DFT results

We ran BLYP on trigonal Ca2LaS3 (P-3m1) and found that its electronic DOS in a window of about ±0.2 eV centered on the Fermi energy is 0.317 states/eV per atom.
We ran r2SCAN meta-GGA on A15 V3Ir (under +2.25% shear between [001] and [110]) and found that its electronic DOS in a window of about ±0.2 eV centered on the Fermi energy is 0.519 states/eV per atom, its energy difference ΔE with respect to the unstrained lattice is 2.355 meV per atom and its shearing stress is 2.496 GPa.